Calculated properties

crystal & space group & theory & remark & result \\
\hline
Fr$_2$BaCl$_4$ & I4/mmm & r2SCAN+SOC & - & cell volume V 633.6 Å³; number of atoms in the cell 14 \\
CeTeCl & P4/nmm & rMS-RPBEl & - & cell volume V 169.2 Å³; number of formula units Z 2; volume per atom 28.21 Å³ \\
FeRh$_2$Te$_4$ & P$\bar{1}$ & HISS & - & cell volume V 157.4 Å³; number of formula units Z 1 \\
Au$_4$Pd$_2$InBi & P4/mmm & PET-MAD-S 1.6 (machine-learned potential) & - & cell volume V (Z = 1) 148.2 Å³ \\
LaMgSnI & P$\bar{3}$m1 & DFT (PBE) & - & cell volume V (8 atoms) 300.5 Å³ \\
Mo$_3$S$_5$Te & Cm & rVV10 & - & cell volume V (18 atoms) 359.1 Å³ \\
Ti$_6$NbAl$_5$ & Cmmm & DFT (PBEsol) & - & cell volume V (24 atoms) 383.8 Å³; volume per atom 15.99 Å³ \\
SrLaIr & P21/m & DFT (r2SCAN) & - & cell volume V (Z = 2) 192.9 Å³ \\
Al$_7$Ge$_9$Te$_8$ & R3m & optB86b-vdW & - & cell volume V (hexagonal axes) 2052 Å³; number of formula units Z 3 \\
Ba2CeMnO6 & Fm-3m & DFT (r2SCAN) & - & cell volume V (Z = 4) 569.6 Å³ \\
Hf$_3$ZrAu$_6$In$_6$ & I$\bar{4}$2m & PET-MAD-S 1.6 (machine-learned potential) & - & cell volume V 631.4 Å³; number of formula units Z 2 \\
BaLa2In2S7 & Pbam & rev-vdW-DF2 & - & cell volume V 584.2 Å³; number of formula units Z 2 \\
K$_4$H$_3$Br & Pmmm & vdW-DF3-opt2 & - & cell volume V (Z = 1) 209.5 Å³ \\
GaP & - & SevenNet-0 (machine-learned potential) & - & cell volume V (Z = 4) 167.1 Å³ \\
LuRu & Pm-3m & DFT (PBEsol) & - & cell volume V 35.56 Å³; number of formula units Z 1 \\
Ca$_2$Nb$_3$Ge$_4$ & P2$_1$/c & DFT (r2SCAN) & - & cell volume V 345.2 Å³; number of formula units Z 2 \\
ZnCdO$_2$ & P$\bar{6}$m2 & HSE12s & - & cell volume V 54.18 Å³; number of formula units Z 1 \\
LiAgGa$_2$S$_4$ & I$\bar{4}$ & PET-OMAD-S+D3(BJ) (machine-learned potential) & - & cell volume V (16 atoms) 313.3 Å³ \\
LiC & Immm & DFT (PBEsol) & - & cell volume V 92.58 Å³; number of atoms in the cell 8 \\
rock-salt MgS & Fm-3m & PBE+D3 & - & cell volume V 137.0 Å³; number of formula units Z 4; volume per atom 17.13 Å³ \\
V$_4$CuNi$_3$ & Fmm2 & SevenNet-l3i5 (machine-learned potential) & - & cell volume V (32 atoms) 379.9 Å³; volume per atom 11.87 Å³ \\
Ti4Ru2NiPtBi4 & I-4 & MACE-MPA-0 (machine-learned potential) & - & cell volume V 488.6 Å³; number of atoms in the cell 24 \\
TlBiO2 & P2/c & hybrid DFT (HSE06) & - & cell volume V (Z = 2) 188.5 Å³ \\
Au$_5$BiS$_4$ & P$\bar{1}$ & DFT (r2SCAN) & - & cell volume V 235.9 Å³; number of formula units Z 1; volume per atom 23.59 Å³ \\
Ba3Gd4O9 & R32 & DFT (r2SCAN) & - & cell volume V (hexagonal axes) 850.1 Å³; number of formula units Z 3; volume per atom 17.71 Å³ \\
Nd6OsO12 & R-3 & DFT (r2SCAN) & - & cell volume V (hexagonal axes) 865.3 Å³; number of atoms in the cell 57 \\
Pb$_3$CdSe$_4$ & C2/m & SevenNet-0 (machine-learned potential) & - & cell volume V (16 atoms) 453.6 Å³; volume per atom 28.35 Å³ \\
Cs$_3$LiGe$_4$ & Pnma & DFT (r2SCAN) & - & cell volume V 1140 Å³; number of formula units Z 4; volume per atom 35.61 Å³ \\
InSbTeSSe & Pm & r2SCAN+D3(BJ) & - & cell volume V (10 atoms) 307.8 Å³ \\
CaFe$_2$P$_2$ & I4/mmm & DFT (r2SCAN) & - & cell volume V 160.3 Å³; number of atoms in the cell 10; volume per atom 16.03 Å³ \\
FePS$_3$ & C2/m & revPBE+D3 & D3 may have made this false & cell volume V (Z = 4) 367.2 Å³ \\
defect chalcopyrite HgGa2Se4 & I-4 & r2SCAN+rVV10 & - & cell volume V (Z = 2) 357.1 Å³ \\